Calculated properties

At the PET-OMat-S (machine-learned potential) level, CaCo2Ge2Y [P-3m1, No. 164] (remark: doubtful: it relaxed to a cell whose proportions differ from the given one's by over 8%) shows a unit cell volume of 116.0 Å³ and a number of formula units Z of 1.
According to hybrid DFT (HSE06), CoSc2Ta [Imm2, No. 44] has a cell volume of 145.2 Å³ and a number of formula units Z of 2.
According to MACE-MPA-0 (machine-learned potential), N2VW [P4/mmm, No. 123] has a volume of the conventional unit cell of 37.27 Å³ and a number of atoms in the cell of 4.
According to DFT (r2SCAN), FeGa3Hf4 [Pmm2, No. 25] has a cell volume V (Z = 1) of 144.4 Å³ and a volume per atom of 18.05 Å³.
At the rVV10 level, CdI2-type Se2Zr shows a volume of the unit cell of 78.12 Å³ and a number of formula units Z of 1.
At the MACE-MPA-0 (machine-learned potential) level, TaCo2Al [P4/mmm] (remark: doubtful: it relaxed to a cell whose proportions differ from the given one's by over 8%) shows a conventional cell volume (4 atoms) of 51.97 Å³.
At the r²SCAN+rVV10 level, Au2HfS3 [P-3m1, No. 164] shows a cell volume V (24 atoms) of 545.0 Å³.
According to DFT (r2SCAN), Hf3SiC [Cmcm] has a unit cell volume (Z = 4) of 328.2 Å³.
At the r²SCAN+rVV10+SOC level, BeCd2HgS4 [R3m, No. 160] shows a unit cell volume (hexagonal axes, Z = 3) of 534.0 Å³.
According to hybrid DFT (HSE06), CaCrO7P2 [P-1, No. 2] has a unit cell volume (22 atoms) of 273.5 Å³.
According to PBE+D3(BJ), cubic AlN [F-43m, No. 216] has a cell volume V of 83.92 Å³, a number of formula units Z of 4 and a volume per atom of 10.49 Å³.
According to DFT (r2SCAN), CsO3Ta [Pbcm, No. 57] has a cell volume V of 418.2 Å³, a number of atoms in the cell of 20 and a volume per atom of 20.91 Å³.
According to DFT (LDA), AlInS2 [Cm, No. 8] has a cell volume V (16 atoms) of 360.1 Å³.
At the MACE-MPA-0 (machine-learned potential) level, Cl6GeK2Sr [R3, No. 146] shows a conventional cell volume (hexagonal axes) of 955.5 Å³, a number of formula units Z of 3 and a volume per atom of 31.85 Å³.
At the vdW-DF2 level, PtS3SeSn [Pm, No. 6] shows a unit cell volume (6 atoms) of 144.9 Å³.
At the DFT (r2SCAN) level, AgAlTe2 [I-42d] shows a cell volume (16 atoms) of 490.8 Å³ and a volume per atom of 30.68 Å³.
At the DFT (r2SCAN) level, B2Rh5Sc2Ti [P4/mbm, No. 127] shows a cell volume V (20 atoms) of 267.8 Å³.
At the DFT (LDA) level, hexagonal K3Sb shows a volume of the conventional unit cell (Z = 2) of 316.3 Å³.
At the DFT (r2SCAN) level, NbO5P [Cc, No. 9] shows a cell volume V of 360.6 Å³, a number of atoms in the cell of 28 and a volume per atom of 12.88 Å³.
At the MACE-MPA-0 (machine-learned potential) level, O4TiZr [Pmma, No. 51] shows a unit cell volume (24 atoms) of 289.6 Å³.
According to PET-OMat-S (machine-learned potential), GePdPtSi [Pm, No. 6] has a unit cell volume (8 atoms) of 128.2 Å³.
At the DFT (PBEsol) level, AlFe2GaRh2Ti2 [P-4m2, No. 115] shows a cell volume V of 102.6 Å³ and a number of formula units Z of 1.
According to MACE-MPA-0+D3(BJ) (machine-learned potential), Li4Ta3NbO12 [R3] has a conventional cell volume (hexagonal axes) of 636.4 Å³ and a number of formula units Z of 3.
According to PBE+U, Li2Mn3Na4O6 [C2/c, No. 15] has a unit cell volume (Z = 4) of 759.0 Å³ and a volume per atom of 12.65 Å³.
At the DFT (PBEsol) level, TaZrCN [R3m] shows a volume of the conventional unit cell (hexagonal axes, Z = 3) of 137.2 Å³ and a volume per atom of 11.43 Å³.
According to r²SCAN+U, CoO3Ti [R-3, No. 148] has a unit-cell volume (hexagonal axes, 30 atoms) of 310.5 Å³ and a volume per atom of 10.35 Å³.
At the DFT (PBEsol) level, Mn4N4Sn [P-43m, No. 215] (remark: doubtful) shows a conventional cell volume (9 atoms) of 112.1 Å³.
According to DFT (PBEsol), HfO6Sr2Zr [Fm-3m, No. 225] has a unit cell volume of 558.6 Å³ and a number of atoms in the cell of 40.
At the r²SCAN+rVV10 level, Al7Ga7O18 [R32, No. 155] shows a cell volume (hexagonal axes) of 1156 Å³ and a number of formula units Z of 3.
According to DFT (r2SCAN), Fe2La3 [C2/m, No. 12] has a cell volume of 559.8 Å³, a number of atoms in the cell of 20 and a volume per atom of 27.99 Å³.
According to DFT (r2SCAN), La3Au2Sn4 [C2/m] has a unit cell volume (Z = 2) of 507.6 Å³.
According to WC, PdZn2Zr [Imm2, No. 44] has a unit-cell volume (Z = 2) of 124.7 Å³.